Simulation summary

* In6Au2Pd (Immm): r2SCAN (remark: metallic, and in good metals electrons carry most of the heat) ratio of bulk to shear moduli (K/G) 2.98, longitudinal wave velocity 3.43 km/s, shear sound velocity 1.65 km/s, average sound speed v_avg 1.86 km/s, θD 195 K, glass limit of κ_lat 0.46 W/m·K
* Hg3Rb2Te2 (C2/m): HSE06 computed direct gap Eg^dir 0.65 eV, computed band gap with SOC 0.45 eV, computed minimum direct band gap with spin-orbit coupling 0.45 eV
* NbCl4 (C2/m), T = 300 K: r²SCAN+rVV10 upper cut-off frequency enclosing 50% of the integrated spectral thermal conductivity κ(ω) for 100 nm grains 59 cm⁻¹, upper cut-off frequency enclosing 90% of the integrated spectral thermal conductivity κ(ω) for 100 nm grains 188 cm⁻¹
* TaTi2ZrN4 (P2/m): HSE06 near-Fermi-level density of states (DOS, window half-width ≈ 0.2 eV) 0.381 states/eV per atom